compound & space group & method & result \\
\hline
Ta-W-Mo compound TaW2Mo & F-43m & PBE+SOC & cell volume 262.1 Å³; number of atoms in the cell 16; volume per atom 16.38 Å³ \\
LaRhP (lanthanum rhodium phosphide) & I4_1md & HSE06 & unit cell volume (Z = 4) 243.3 Å³ \\
Sc3RuGa2Al3 & P-62m & PBEsol & unit cell volume (9 atoms) 155.4 Å³; volume per atom 17.27 Å³ \\
periclase (MgO) & - & PET-OMAD-S+D3(BJ) (machine-learned potential) & cell volume 73.10 Å³; number of formula units Z 4; volume per atom 9.137 Å³ \\